Calculated properties

Compound  Symmetry  System  expt.  Method  Remark  Result
Li3LuP2  P-3m1  -  -  r²SCAN  -  distance to the convex hull 7 meV per atom; cohesive energy 3.76 eV/atom; density ρ 4.62 g/cm^3
Hf(CN2)2  Pbcn  p-type carriers  -  HSE06 + SOC  -  peak thermoelectric power factor per relaxation time at 600 K 21 ×10¹⁰ W/(m K² s); peak thermoelectric power factor per relaxation time at 900 K 28 ×10¹⁰ W/(m K² s)
Sr2CoNbO6  Fm-3m  -  -  r²SCAN+U  -  electron effective mass m* 0.62 m₀
KInBr3  P-3  electron carriers  -  HSE06 + SOC  -  Seebeck coefficient S at T = 600 K and doping concentration 1e+18 cm⁻³ -564 uV/K; Seebeck coefficient S at T = 600 K and doping concentration 1e+19 cm⁻³ -367 uV/K; Seebeck coefficient S at T = 600 K and doping concentration 1e+20 cm⁻³ -180 uV/K
ordered Mg0.5Hg0.5Te  I-42d  (110) facet, 9.1 Å film  -  r²SCAN+D3(BJ)  -  surface EA 3.75 eV
MnHCl4  C2/c  -  -  HSE  -  largest magnitude of the magnetisation integrated over one Mn-centred atomic sphere 3.71 μB
Li2Pd2H3  P4/mmm  spin-orbit: if heavy  -  linear response in r²SCAN  -  electron-phonon mass enhancement parameter λ 0.64
zinc-blende Si0.5Ge0.5  -  +3.6% biaxial strain in the (111) plane  -  WC  -  strain energy per atom 30.74 meV per atom; half-trace of the in-plane stress tensor (compression negative) 5.964 GPa
CaAgSn2  P4/mmm  -  -  r²SCAN  -  nearest-neighbour bond length d(Ag–Sn) 3.23 angstrom; nearest-neighbour bond length d(Ca–Sn) 3.23 angstrom
ordered CaHf0.5Zr0.5As2  P2/m  -  -  r²SCAN  metallic, and in good metals electrons carry most of the heat  B/G ratio 1.46; speed of longitudinal sound waves 5.02 km s⁻¹; transverse elastic wave velocity vt 3.00 km s⁻¹; Debye sound velocity vD 3.32 km s⁻¹; Debye characteristic temperature 348 K; minimal lattice thermal conductivity (k_min) 0.76 W m⁻¹ K⁻¹
SrCaB5O9Cl·H2O  P1  -  -  r²SCAN  signs depend on the cell's orientation  SHG coefficient d22 -1.02 pm/V; SHG coefficient d33 0.94 pm/V; SHG coefficient d11 -0.86 pm/V; SHG coefficient d31 -0.72 pm/V; SHG coefficient d13 0.51 pm/V; SHG coefficient d12 0.49 pm/V
Ni2PuO6  Pnnm  -  -  r²SCAN+U  -  electronic DOS at the Fermi energy 0.30 per eV per atom
Pt2ZrAl  P63/mmc  -  -  r²SCAN  -  calculated band-gap energy (incl. SOC) 0.00 eV
KNa2GaO3  Pnma  -  -  r²SCAN  -  root-mean-square displacement of K along one axis at 298 K 0.137 angstrom; root-mean-square displacement of Na along one axis at 298 K 0.120 angstrom; root-mean-square displacement of Ga along one axis at 298 K 0.075 angstrom; root-mean-square displacement of O along one axis at 298 K 0.109 angstrom
PtSeCl  P42/mmc  -  -  r²SCAN  -  E_form -0.54 eV/atom
ordered Cu3Ta0.5Nb0.5Se4  F-43m  Cu antisite on the Ta site, in the growth that favours it most  -  r²SCAN with HSE06 band edges  -  formation energy ΔEf with the Fermi level at the center of the bandgap 1.07 eV
KYCuSe3  P21/m  -  -  r²SCAN+rVV10  -  interband imaginary permittivity ε″ at 0.5 eV 11; interband imaginary permittivity ε″ at 0.75 eV 4.1; interband imaginary permittivity ε″ at 1 eV 2.5; interband imaginary permittivity ε″ at 1.25 eV 1.7; interband imaginary permittivity ε″ at 1.5 eV 1.8; interband imaginary permittivity ε″ at 2 eV 1.8
CuMgF6  R-3  -  -  r²SCAN  -  effective electron mass in the c direction 21 m₀
Nb3TeCl7  P3m1  -  -  r²SCAN+D3(BJ)  -  hole conductivity effective mass (directional harmonic mean) 4.096 m₀
ScNi2P2  I4/mmm  -  -  r²SCAN  -  number of electrons in occupied 3d states per Sc atom 2.0; DOS-weighted average of E − EF over occupied Sc 3d states -2.97 eV; number of electrons in occupied 3d states per Ni atom 8.9; DOS-weighted average of E − EF over occupied Ni 3d states -2.75 eV; number of electrons in occupied 3p states per P atom 3.8; DOS-weighted average of E − EF over occupied P 3p states -5.73 eV
Ni(O2)Cl  P-1  -  -  r²SCAN+U+rVV10  -  magnetic moment on the nickel atom 1.49 μB; magnetic moment on the chlorine atom 0.09 μB
YCoMnF7  Cc  -  -  r²SCAN+U  -  largest atomic magnetic moment 4.26 μB; net magnetization 0.00 T; energy change from FM to the most stable non-FM ordering -12 meV per magnetic atom
WSeF2  P3  -  -  r²SCAN+U+rVV10  -  V/N 17.6 Å³ per atom
SrGa2Br4  C2/m  -  -  r²SCAN + SOC  -  valence-band spin splitting Δv 0.00 meV; linear spin-splitting coefficient for holes 0.00 eV Å; magnitude of the conduction-band spin splitting 0.00 meV; linear spin-splitting coefficient of the conduction band 0.00 eV Å
CaFeRhP2  F222  I-4m2 order  -  GGA-PBEsol  doubtful: it relaxed to a cell whose proportions differ from the given one's by over 8%  V/N 14.6 Å³ per atom
Ra4Cu2O4IBr  P2/m  -  -  r²SCAN+rVV10  -  V/N 28.8 Å³ per atom
γ-TiAl  -  (110) facet  -  r²SCAN  -  vacuum work function 3.98 eV
Zr2PdSb3  P-4m2  +3% biaxial strain in the (001) plane  -  GGA-PBEsol  -  DOS near EF (about ±0.2 eV) 0.557 states/eV per atom; strain energy per atom 20.16 meV per atom; half-trace of the in-plane stress tensor (compression negative) 4.831 GPa
MgAg6In  Amm2  -  -  r²SCAN  -  optical absorption per unit volume of a small spherical particle in water between 400 and 700 nm 24 μm²/μm³; optical absorption per unit volume of a small spherical particle in water between 700 and 1350 nm 1.3 μm²/μm³
NaTlSe3  Cm  -  -  GGA-PBEsol  doubtful  static dielectric constant κ 36.0
Li2LaNpTe4  P2/m  -  -  r²SCAN+rVV10  -  E_form -1.44 eV/atom
LiCu2BP2O8(OH)2  P212121  -  LiCu2BP2O8(OH)2 (monoclinic): density = 3.528 g/cm³ (single crystal, X-ray density)  r²SCAN  -  distance to the convex hull 0.0 meV per atom; cohesive energy 4.97 eV/atom; density ρ 3.33 g/cm^3